DFT results

formula  symmetry  theory  result
Ba5Au2Ge2  Cmce  DFT-r2SCAN  ΔE_hull 37 meV per atom; cohesive energy 3.44 eV per atom; density of states at the Fermi level 0.75 per eV per atom; unrenormalised electronic heat capacity coefficient 16.02 mJ/(mol K²); theoretical density 6.33 g/cm^3; heat of formation with spin-orbit effects included -0.683 eV per atom
ZrGeO4  I41/a  DFT-PBEsol  lowest optical phonon frequency at Γ (imaginary shown as negative) 160.3 cm-1; average linear thermal expansion coefficient at 300 K 4.436 ppm/K; Grüneisen parameter at 300 K 1.021; C_p(300 K) 108.90 J/(mol K); entropy S at T = 298.15 K 96.48 J/(mol K)